Calculated properties

We ran LAK on ZrTiPt2Si2 (R3m, No. 160) and found that its cell volume (hexagonal axes) is 328.8 Å³, its number of formula units Z is 3 and its volume per atom is 18.26 Å³.
We ran CHGNet 0.3.0+D3(BJ) (machine-learned potential) on CdSnMgO3 (P4mm) and found that its volume of the unit cell (Z = 2) is 165.1 Å³ and its volume per atom is 13.76 Å³.
We ran DFT-PBE on FeAl2F9 (P-3m1) and found that its unit cell volume is 157.6 Å³ and its number of formula units Z is 1.
When Hg3Zn4Se7 (R3) is calculated with PET-OMat-S (machine-learned potential), the volume of the unit cell (hexagonal axes, Z = 3) is 1111 Å³.
When Rh4H3 (Fd-3m) is calculated with DFT-r2SCAN, the conventional cell volume is 514.1 Å³ and the number of formula units Z is 8.
We ran DFT-PBEsol on Ru2GeSi (P4/mmm, No. 123) and found that its unit-cell volume (4 atoms) is 51.64 Å³.
When CaMgGa2C6 (P6mm, No. 183) is calculated with DFT-r2SCAN, the volume of the conventional unit cell is 130.2 Å³ and the number of formula units Z is 1.
When MnAlSi (Pnma, No. 62) is calculated with DFT-PBEsol, the cell volume V (Z = 4) is 142.3 Å³ and the volume per atom is 11.86 Å³.
We ran r2SCAN+U on Ba2SrCo2O6 (R-3m, No. 166) and found that its volume of the unit cell (hexagonal axes, 33 atoms) is 592.7 Å³ and its volume per atom is 17.96 Å³.
When hexagonal ReB2 (P63/mmc) is calculated with r2SCAN+D4, the cell volume V (6 atoms) is 54.06 Å³ and the volume per atom is 9.010 Å³.
When Cu5MoO4 (P-1, No. 2) is calculated with DFT-r2SCAN, the unit cell volume is 900.8 Å³ and the number of formula units Z is 8.
We ran DFT-PBEsol on Th2S3-type Ti2O3 (Pnma, No. 62) and found that its unit cell volume is 177.4 Å³ and its number of atoms in the cell is 20.